Calculated properties

Q: What does DFT-r2SCAN give for Pd<sub>2</sub>IrTe<sub>4</sub> (#12)?
A: The real relative permittivity (n² − k²) at 633 nm is -4.5 and the imaginary part of the dielectric constant at a wavelength of 633 nm is 16.